DFT results

We ran r2SCAN on SrPdGa$_{2}$Si (Imm2) and found that its plasma frequency is 4.89 eV, its rms Fermi velocity is 7.92 ×10⁵ m/s, its resistivity times mean free path is 16.6 ×10⁻¹⁶ Ω m², its lowest plasma frequency is 4.65 eV, its highest plasma frequency is 5.05 eV and its resistivity times mean free path along best axis is 15.4 ×10⁻¹⁶ Ω m².
We ran r2SCAN on Sr$_{2}$RhPd$_{4}$Sn$_{3}$ (P$\bar{4}$m2) and found that its plasma frequency is 4.17 eV, its rms Fermi velocity is 4.51 ×10⁵ m/s, its resistivity times mean free path is 13.6 ×10⁻¹⁶ Ω m², its lowest plasma frequency is 2.84 eV, its highest plasma frequency is 4.69 eV and its resistivity times mean free path along best axis is 11.2 ×10⁻¹⁶ Ω m².
We ran r2SCAN+rVV10 on Rb$_{2}$CdThSe$_{4}$ (P2/m) and found that its electron density of states mass is 0.44 m_e, its effective density of conduction states at 300 K is 7.4e+18 per cm³, its distance to the next conduction band is 0.10 eV, its hole mass is 0.91 m_e, its hole density of states mass is 1.4 m_e and its effective density of valence states at 300 K is 4.2e+19 per cm³.
When bromine substituting for selenium (Br$_\text{Se}$) in rock-salt magnesium selenide is calculated with r2SCAN with HSE06 band edges (remark: further charges may be stable), the transition level above valence band (+1/0) is 2.64 eV and the transition level below conduction band (+1/0) is 0.01 eV.